{"formula": "Cu₂TiO₃(SeO₃)", "sg": "P1̄, No. 2", "xc": "r2SCAN+rVV10", "magnetic moment [μB/formula unit]": 0.00}
{"formula": "gahnite (ZnAl₂O₄)", "xc": "r2SCAN", "magnetic moment per formula unit [μB]": 0.00}